First-principles data

Ba2B6O11 (Fdd2) by r2SCAN → net magnetic moment 0.00 μB per formula unit
Zr2TiCo6P6 (Fmmm) by PBEsol (remark: doubtful: it relaxed to a cell whose proportions differ from the given one's by over 8%; another spin order may be lower) → magnetic moment 2.91 μB/formula unit
Y2I2Cl (C2/m) by optB86b-vdW → total spin moment 0.00 μB per formula unit
Fe3Pt4In (Pmmm) by r2SCAN (remark: another spin order may be lower) → net magnetic moment 10.56 μB/formula unit
MnSbO (P4/nmm) by r2SCAN+rVV10 → magnetic moment 0.00 μB/formula unit
MoFeO3 (Pnma) by r2SCAN+U → total spin moment 2.0 μB/formula unit
V3S2Se3Te (Cm) by LDA (remark: another spin order may be lower) → total spin moment 2.15 μB/formula unit
SnIn2HgP4 (I-42m) by r2SCAN+rVV10 → total spin moment per formula unit 0.00 μB